First-principles data

compound	symmetry	system	method	binding energy E_b for (Zr_Hf–V_O) (q = +2) from Zr_Hf (q = 0) + V_O (q = +2) (energy released on pairing) [eV]	binding energy E_b for (Zr_Hf–V_O) (q = +1) from Zr_Hf (q = 0) + V_O (q = +1) (energy released on pairing) [eV]	binding energy E_b for (Zr_Hf–V_O) (q = 0) from Zr_Hf (q = 0) + V_O (q = 0) (energy released on pairing) [eV]	binding energy E_b for (Zr_Hf–V_O) (q = -1) from Zr_Hf (q = 0) + V_O (q = -1) (energy released on pairing) [eV]	binding energy E_b for (Zr_Hf–V_O) (q = -2) from Zr_Hf (q = 0) + V_O (q = -2) (energy released on pairing) [eV]
hafnium(IV) oxide	Pca2₁	V_O–Zr_Hf complex	PBE0	0.01	0.05	0.09	0.22	0.31